DFT results

LaIr₂Si₂ (lanthanum iridium silicide) [I4/mmm], (103) face
functional: PBEsol
work function Φ: 3.94 eV

Bi₂Se₂S [Pnma]
functional: strained cells' stresses (r2SCAN+rVV10)
longitudinal elastic modulus (AMSET input): 56 GPa

WNb₂Te₃S₆ [Pmc2₁]
functional: r2SCAN, for the best-conducting or the mean polarisation
remark: above a zero of ε1 at 0.71 eV that is too damped to count
first plasmon energy E_p (best-conducting or mean polarisation): 20.44 eV

Tl₂B₂Se₇ [C2/c]
functional: r2SCAN+rVV10
root-mean-square displacement of Tl along one axis at 0 K: 0.049 Å
root-mean-square displacement of B along one axis at 0 K: 0.061 Å
root-mean-square displacement of Se along one axis at 0 K: 0.048 Å